Simulation summary

Crystal & Symmetry & Functional & Result \\
\hline
Sr2CoO3F & I4mm, #107 & r2SCAN+rVV10 & D_calc 5.29 g/cm³; formation energy ΔEcp relative to the most competing phases 26 meV atom⁻¹; atomization energy per atom 5.35 eV atom⁻¹ \\
Cs2LiLaBi2 & P3m1 & r2SCAN & D_calc 4.48 g/cm³; formation energy ΔEcp relative to the most competing phases 91 meV atom⁻¹; atomization energy per atom 2.63 eV atom⁻¹; DOS at EF 0.19 per eV per atom \\
KTa(AsO4)2 & R-3 & r2SCAN & D_calc 4.31 g/cm³; formation energy ΔEcp relative to the most competing phases 8 meV atom⁻¹; atomization energy per atom 5.09 eV atom⁻¹ \\
BaSr2Ag2 & Cmmm & r2SCAN & D_calc 4.55 g/cm³; atomization energy per atom 2.49 eV atom⁻¹ \\